Simulation summary

crystal; space group; method; remark; result
Si4GeC3; P-43m, #215; PET-OMat-S (machine-learned potential); -; "cell volume 102.9 Å³; number of formula units Z 1"
CuBiSe2; R3m, #160; DFT (PBE); -; cell volume (hexagonal axes, 12 atoms) 331.7 Å³
HfTiZnN; Cmcm, #63; DFT (PBEsol); -; "cell volume 214.2 Å³; number of formula units Z 4"
CdIn2GeN4; I-42m, #121; r2SCAN meta-GGA; -; "cell volume 229.0 Å³; number of formula units Z 2"
Hg2TeO4; P2/c, #13; rev-vdW-DF2; -; "cell volume (Z = 2) 268.3 Å³; volume per atom 19.17 Å³"
Cd4ZnTe5; R3m; Stillinger-Weber (force field); -; "cell volume (hexagonal axes) 982.0 Å³; number of formula units Z 3; volume per atom 32.73 Å³"
PdNi2Ga; P4/mmm, #123; r2SCAN meta-GGA; -; "cell volume 49.40 Å³; number of formula units Z 1"
calcium diphosphate; C2/m, #12; AM05; -; "cell volume 287.3 Å³; number of formula units Z 2"
Cs2NaSbCl6 double perovskite; Fm-3m, #225; LAK; -; "cell volume 1236 Å³; number of atoms in the cell 40"
W2TeMoO12; Pmmm, #47; DFT (PBEsol); -; "cell volume 218.8 Å³; number of atoms in the cell 16"
yttrium monotelluride; P-6m2, #187; MACE-MPA-0 (machine-learned potential); -; cell volume (2 atoms) 58.67 Å³
V6Ga2N; I4/mmm, #139; r2SCAN meta-GGA; -; "cell volume 229.0 Å³; number of formula units Z 2; volume per atom 12.72 Å³"
Ca2IrPd3As4; P-4m2; r2SCAN meta-GGA; -; "cell volume 188.0 Å³; number of formula units Z 1; volume per atom 18.80 Å³"
Sc6PAs5; C2/m; r2SCAN meta-GGA; -; cell volume (24 atoms) 487.2 Å³
niobium arsenide; Fm-3m, #225; r2SCAN meta-GGA; -; cell volume (8 atoms) 145.4 Å³
Tl2HfCl2Br4; C2/m, #12; SevenNet-l3i5 (machine-learned potential); -; "cell volume 611.6 Å³; number of formula units Z 2"
Ge3SiC4; P3m1; PBE+D3(BJ); -; "cell volume 128.2 Å³; number of formula units Z 1"
ZrRhSn; P-62c, #190; r2SCAN meta-GGA; -; cell volume (18 atoms) 341.6 Å³
BaCaZr2O6; P4/mmm, #123; DFT-LDA; -; "cell volume 137.2 Å³; number of formula units Z 1"
HfPdZnIn; F-43m, #216; r2SCAN meta-GGA; -; "cell volume 279.8 Å³; number of formula units Z 4"
Cs2SrMgBr6; Fm-3m, #225; MACE-MPA-0 (machine-learned potential); -; "cell volume (Z = 4) 1499 Å³; volume per atom 37.49 Å³"
SrGaAlTe2S2; Pnc2, #30; mBEEF; -; cell volume (Z = 2) 423.8 Å³
HfNiGe2; P4/nmm, #129; r2SCAN meta-GGA; -; cell volume (8 atoms) 126.3 Å³
Ti16Co13; I-43m, #217; r2SCAN meta-GGA; -; cell volume (58 atoms) 785.9 Å³
SnSi5C6; P31m, #157; DFT (PBEsol); -; "cell volume (Z = 1) 133.6 Å³; volume per atom 11.14 Å³"
Zr2Co; I4/mcm, #140; r2SCAN meta-GGA; -; cell volume (12 atoms) 223.4 Å³
silica; Fddd, #70; DFT (PBEsol); -; "cell volume (48 atoms) 673.3 Å³; volume per atom 14.03 Å³"
elpasolite Rb2KFeF6; -; r2SCAN+U; -; "cell volume (40 atoms) 698.4 Å³; volume per atom 17.46 Å³"
K2VBr3F; Immm, #71; r2SCAN meta-GGA; not the ground state; cell volume (Z = 2) 373.3 Å³
TaVO5; Pmn21, #31; DFT (PBE); -; cell volume (Z = 2) 185.4 Å³
Ba2TiMnSb4; I-4m2, #119; PET-OMat-S (machine-learned potential); -; "cell volume 495.3 Å³; number of formula units Z 2; volume per atom 30.96 Å³"
GaSbTe3; R3m, #160; PBE+D3; -; cell volume (hexagonal axes, 15 atoms) 429.0 Å³